With r2SCAN, we obtain for Ir2CuGa (Fm-3m) a lowest ω_opt(Γ) (< 0 if imaginary) of 126.0 cm-1.
With PBEsol, we obtain for rhombohedral Ga4NP2Sb (#160) (lattice fixed to that of Ga4NP2As) a lowest ω_opt(Γ) (< 0 if imaginary) of 14.98 cm-1.
Calculations on rhombohedral InGa4As2P3 (#160) with MACE-MPA-0 (machine-learned potential) yield a lowest ω_opt(Γ) (< 0 if imaginary) of 44.53 cm-1.
With PET-OMat-S (machine-learned potential), we obtain for tetragonal IrNi2Cu2Al5 (#99) a lowest ω_opt(Γ) (< 0 if imaginary) of 69.82 cm-1.
Calculations on AlBP2 (Pmn21) (+1.5% uniaxial strain along [100]) with r2SCAN yield a lowest ω_opt(Γ) (< 0 if imaginary) of 113.1 cm-1, a direction-averaged lattice contribution to the thermal conductivity at 300 K of 62.34 W/m-K and an average lattice thermal conductivity of the isotopically pure crystal at 300 K of 63.10 W/m-K.
With r2SCAN, we obtain for TaIrGe (F-43m) a lowest ω_opt(Γ) (< 0 if imaginary) of 180.5 cm-1, a direction-averaged lattice contribution to the thermal conductivity at 300 K of 33.98 W/m-K and an average lattice thermal conductivity of the isotopically pure crystal at 300 K of 35.44 W/m-K.
With PBEsol, we obtain for monoclinic Na2YScSeS3 (#6) a lowest ω_opt(Γ) (< 0 if imaginary) of 89.03 cm-1, an average high-frequency dielectric constant of 6.075 and a zero-frequency electronic refractive index (directional average) of 2.465.
Calculations on trigonal BaSnWO6 (#149) (lattice fixed to that of BaPtWO6) with r2SCAN yield a lowest ω_opt(Γ) (< 0 if imaginary) of 81.29 cm-1, an average high-frequency dielectric constant of 3.767, a zero-frequency electronic refractive index (directional average) of 1.941 and a birefringence Δn (ne − no) of -0.217.